Computed values

Calculations on Ti4InAl3 (Cmmm) with DFT (r2SCAN) yield a unit-cell volume of 268.6 Å³, a number of formula units Z of 2 and a volume per atom of 16.79 Å³.

With rigid-ion Morse (force field), we obtain for SrCaTi2O6 (I-42m) a unit-cell volume of 234.1 Å³ and a number of atoms in the cell of 20.

With DFT (r2SCAN), we obtain for Y3CoAl3 (C2/m) a unit-cell volume of 621.6 Å³, a number of atoms in the cell of 28 and a volume per atom of 22.20 Å³.

With DFT (r2SCAN), we obtain for FeCo2Al3 (P4/mmm) a unit-cell volume (Z = 1) of 70.56 Å³.